First-principles data

## interface between crystalline Hf3AlC4 and HfSiO4, with 2 interfacial O atoms per nm²
r2SCAN results
remark: a learned potential made the glass
electrode work function (WF) after interface cleavage: 4.478 eV
work per unit area to separate the interface without relaxation: 2.334 J m-2

## interface between Hf3Os and ZrO2
r2SCAN results
remark: a learned potential made the glass
electrode work function (WF) after interface cleavage: 3.557 eV
work per unit area to separate the interface without relaxation: 4.178 J m-2

## interface between Mn3Zn and HfO2
r2SCAN results
remark: a learned potential made the glass
electrode work function (WF) after interface cleavage: 4.06 eV
work per unit area to separate the interface without relaxation: 1.55 J m-2

## interface between largely disordered ScZn and ZrO2, with 2 interfacial O atoms per nm²
r2SCAN results
remark: a learned potential made the glass
electrode work function (WF) after interface cleavage: 3.244 eV
work per unit area to separate the interface without relaxation: 4.702 J m-2